r2SCAN meta-GGA gives AgCdF6 (P-1, no. 2) a cell volume V (Z = 1) of 112.7 Å³. DFT (PBEsol) predicts that Ba<sub>6</sub>AlSbP (#174) has a conventional cell volume of 340.5 Å³ and a number of atoms in the cell of 9. DFT (PBEsol) predicts that L10 PdPt has a unit-cell volume of 29.44 Å³ and a number of formula units Z of 1. MACE-MPA-0 (machine-learned potential) gives YAlO<sub>3</sub> (#12) a conventional cell volume (20 atoms) of 242.4 Å³. r2SCAN+rVV10 gives pyrophanite (MnTiO<sub>3</sub>) (#148) a volume of the unit cell (hexagonal axes) of 319.5 Å³, a number of formula units Z of 6 and a volume per atom of 10.65 Å³. DFT (PBE) gives PbCaRu<sub>2</sub>O<sub>6</sub> (#121) a volume of the conventional unit cell of 243.4 Å³ and a number of formula units Z of 2. SevenNet-l3i5 (machine-learned potential) gives LaNi<sub>2</sub>PN (#63) a cell volume V of 276.1 Å³ and a number of atoms in the cell of 20. WC gives Rb<sub>2</sub>InBiCl<sub>6</sub> (#225) a volume of the unit cell (Z = 4) of 1391 Å³. r2SCAN+U gives Fe21Al9O40 (C2) a volume of the unit cell (140 atoms) of 1438 Å³. PET-OMAD-S (machine-learned potential) gives RhCuAl2 (P4/mmm) a cell volume V (4 atoms) of 51.97 Å³. r2SCAN meta-GGA gives CrWN<sub>2</sub> (#160) (remark: not the ground state) a cell volume V (hexagonal axes, Z = 3) of 115.4 Å³. HSE06 hybrid DFT predicts that Heusler Pd<sub>2</sub>ZrIn has a volume of the unit cell of 284.3 Å³ and a number of formula units Z of 4.